ZnC4H4Se3S (P1) by r²SCAN (remark: doubtful) -> harmonic average of the effective mass of holes over crystal directions 2.412 m_0
LaAlTiO5 (C2/c) by r²SCAN (remark: doubtful) -> harmonic average of the effective mass of holes over crystal directions 3.542 m_0
BaMg2Si2O7 (C2/c), -1% uniaxial strain along [100] by r2SCAN+D3(BJ)-ATM+SOC (remark: doubtful) -> harmonic average of the effective mass of holes over crystal directions 6.098 m_0
AgCuAl2S4 (I-4) by GGA-PBEsol -> harmonic average of the effective mass of holes over crystal directions 0.746 m_0, Voigt–Reuss–Hill shear modulus 28.01 GPa, E_Hill 75.51 GPa, elastic tensor component C11 106.3 GPa, elastic tensor component C12 69.90 GPa